Crystal  Symmetry  Theory  Result
K3NiH5  P4/mbm  DFT (r2SCAN)  electron density of states mass 2.2 m_e; effective density of conduction states at 300 K 8.1e+19 per cm³; distance to the next conduction band 0.00 eV; hole mass 29 m_e; hole density of states mass 28 m_e; effective density of valence states at 300 K 3.7e+21 per cm³
MnYNa2O4  C2/c, monoclinic  r2SCAN+U  electron density of states mass 8.2 m_e; effective density of conduction states at 300 K 5.9e+20 per cm³; distance to the next conduction band of its spin 0.00 eV; hole mass 8.3 m_e; hole density of states mass 7.5 m_e; effective density of valence states at 300 K 5.2e+20 per cm³